DFT results

r²SCAN run on NiAs-type PtSb (P6_3/mmc) finished: one-dimensional rms displacement of Pt atoms at 298 K = 0.102 Å, one-dimensional rms displacement of Sb atoms at 298 K = 0.089 Å
r2SCAN+rVV10 run on BiOF (bismuth oxyfluoride) (Pnma) finished: one-dimensional rms displacement of Bi atoms at 298 K = 0.083 Å, one-dimensional rms displacement of O atoms at 298 K = 0.092 Å, one-dimensional rms displacement of F atoms at 298 K = 0.130 Å
r2SCAN+U run on BaSm2NiO5 (Immm) finished: one-dimensional rms displacement of Ba atoms at 298 K = 0.104 Å, one-dimensional rms displacement of Sm atoms at 298 K = 0.062 Å, one-dimensional rms displacement of Ni atoms at 298 K = 0.076 Å, one-dimensional rms displacement of O atoms at 298 K = 0.091 Å
r²SCAN run on CuInS2 (Pna21) finished: one-dimensional rms displacement of Cu atoms at 298 K = 0.129 Å, one-dimensional rms displacement of In atoms at 298 K = 0.104 Å, one-dimensional rms displacement of S atoms at 298 K = 0.100 Å
r2SCAN+rVV10 run on Ge2SiSe4 (P21/c) finished: one-dimensional rms displacement of Ge atoms at 298 K = 0.142 Å, one-dimensional rms displacement of Si atoms at 298 K = 0.115 Å, one-dimensional rms displacement of Se atoms at 298 K = 0.128 Å
r²SCAN run on CaZnOSe (P63mc) finished: one-dimensional rms displacement of Ca atoms at 298 K = 0.101 Å, one-dimensional rms displacement of Zn atoms at 298 K = 0.103 Å, one-dimensional rms displacement of O atoms at 298 K = 0.096 Å, one-dimensional rms displacement of Se atoms at 298 K = 0.094 Å
r2SCAN+U run on barysilite (Pb8MnSi6O21) finished: one-dimensional rms displacement of Pb atoms at 298 K = 0.105 Å, one-dimensional rms displacement of Mn atoms at 298 K = 0.089 Å, one-dimensional rms displacement of Si atoms at 298 K = 0.082 Å, one-dimensional rms displacement of O atoms at 298 K = 0.111 Å
r²SCAN run on ZnRhF6 (P-31c) finished: one-dimensional rms displacement of Zn atoms at 298 K = 0.103 Å, one-dimensional rms displacement of Rh atoms at 298 K = 0.085 Å, one-dimensional rms displacement of F atoms at 298 K = 0.118 Å